DFT results

DFT-r2SCAN run on Pd6Zn5In [Cmmm] finished: mean ε2 over 800–2500 nm (interband only, no Drude term) = 17
DFT-r2SCAN run on molybdenum manganese boride (MoMnB2) [Amm2] finished: mean ε2 over 800–2500 nm (interband only, no Drude term) = 45
DFT-r2SCAN run on Ca3Ni4B4N3 [I4/mmm] finished: mean ε2 over 800–2500 nm (interband only, no Drude term) = 15
DFT-r2SCAN run on LaFeAl9 [P63/mmc] finished: mean ε2 over 800–2500 nm (interband only, no Drude term) = 58
DFT-r2SCAN run on Ba-Pd-Bi compound Ba3Pd8Bi [R3m] finished: mean ε2 over 800–2500 nm (interband only, no Drude term) = 24
DFT-r2SCAN run on Ti5Sb3S [P63/mcm] finished: mean ε2 over 800–2500 nm (interband only, no Drude term) = 42
DFT-r2SCAN run on Y-Zr-Ir-Ga compound Y2ZrIr4Ga3 [P-4m2] finished: mean ε2 over 800–2500 nm (interband only, no Drude term) = 30
DFT-r2SCAN run on Ti-Bi compound Ti7Bi2 [P-62m] finished: mean ε2 over 800–2500 nm (interband only, no Drude term) = 40
DFT-r2SCAN run on barium gold indium germanide (Ba2Au3InGe4) [P-4m2] finished: mean ε2 over 800–2500 nm (interband only, no Drude term) = 28
DFT-r2SCAN run on SmPdTl [P-62m] finished: mean ε2 over 800–2500 nm (interband only, no Drude term) = 29
r2SCAN+rVV10 run on lanthanum bismuth selenide (LaBiSe) [I4/mmm] finished: mean ε2 over 800–2500 nm (interband only, no Drude term) = 4.8
DFT-r2SCAN run on La-Pt-Ga compound La2PtGa5 [Cmcm] finished: mean ε2 over 800–2500 nm (interband only, no Drude term) = 35
DFT-r2SCAN run on yttrium iridium platinum silicide (Y2IrPt3Si4) [P-4m2] finished: mean ε2 over 800–2500 nm (interband only, no Drude term) = 18
DFT-r2SCAN run on ZrTaAlC [P-3m1] finished: mean ε2 over 800–2500 nm (interband only, no Drude term) = 30
DFT-r2SCAN run on NdPdP [P63/mmc] finished: mean ε2 over 800–2500 nm (interband only, no Drude term) = 8.4
DFT-r2SCAN run on HfZrSbP [P-3m1] finished: mean ε2 over 800–2500 nm (interband only, no Drude term) = 35
r2SCAN+rVV10 run on La8As4Se3S [R-3m] finished: mean ε2 over 800–2500 nm (interband only, no Drude term) = 0.48
r2SCAN+rVV10 run on Ca-Zn-Bi compound CaZnBi2 [I4/mmm] finished: mean ε2 over 800–2500 nm (interband only, no Drude term) = 12
DFT-r2SCAN run on yttrium rhodium indium boride (Y2Rh5InB2) [P4/mbm] finished: mean ε2 over 800–2500 nm (interband only, no Drude term) = 33
DFT-r2SCAN run on Y-Rh-In-Al compound Y3RhIn2Al3 [P-62m] finished: mean ε2 over 800–2500 nm (interband only, no Drude term) = 26
DFT-r2SCAN run on Ti4ZnSi7 [I-4m2] finished: mean ε2 over 800–2500 nm (interband only, no Drude term) = 30
DFT-r2SCAN run on Zr-Pt compound ZrPt7 [I4/mmm] finished: mean ε2 over 800–2500 nm (interband only, no Drude term) = 64
DFT-r2SCAN run on titanium germanide (Ti3Ge) [Pmmn] finished: mean ε2 over 800–2500 nm (interband only, no Drude term) = 40
DFT-r2SCAN run on Zr-Cu-In compound ZrCuIn [P63mc] finished: mean ε2 over 800–2500 nm (interband only, no Drude term) = 28
DFT-r2SCAN run on Ba-Pd-Cu compound BaPd3Cu2 [P6/mmm] finished: mean ε2 over 800–2500 nm (interband only, no Drude term) = 18
DFT-r2SCAN run on Sr2CaAg3 [P-3m1] finished: mean ε2 over 800–2500 nm (interband only, no Drude term) = 4.3
DFT-r2SCAN run on Ag-Zn-Sn compound Ag2Zn2Sn [P4/mbm] finished: mean ε2 over 800–2500 nm (interband only, no Drude term) = 56
DFT-r2SCAN run on calcium gallium silicide (Ca3Ga2Si3) [Cmcm] finished: mean ε2 over 800–2500 nm (interband only, no Drude term) = 18
r2SCAN+rVV10 run on La4P2Te [R-3m] finished: mean ε2 over 800–2500 nm (interband only, no Drude term) = 11
DFT-r2SCAN run on Ba2MgGa7 [P-4m2] finished: mean ε2 over 800–2500 nm (interband only, no Drude term) = 32
DFT-r2SCAN run on Y4Zn2InAl [R-3m] finished: mean ε2 over 800–2500 nm (interband only, no Drude term) = 23
DFT-r2SCAN run on tantalum niobium gallium carbide (TaNbGaC) [P-6m2] finished: mean ε2 over 800–2500 nm (interband only, no Drude term) = 24